Compound & Symmetry & System & Method & DFT-RPBE adsorption energy E$_{ads}$ of H [eV] & CH$_3$ adsorption energy (RPBE) [eV] & RPBE adsorption energy difference ΔE_H − ΔE_CH$_3$ [eV] \\
\hline
ErNi2Ge2 & I4/mmm & (103) surface & RPBE & 0.14 & 0.86 & -0.71 \\
cubic ThPt$_2$ (100) & Fd-3m & - & RPBE & -0.74 & -0.06 & -0.68 \\
tetragonal MnBi$_2$ (110) & I4/mcm & - & RPBE & 0.48 & 1.32 & -0.84 \\